crystal	space group	functional	photovoltaic efficiency limit for an absorber thickness of 50 nm [%]
KNa₂Au₃H₉	No. 139	r2SCAN with independent particles and HSE06's gap	25.1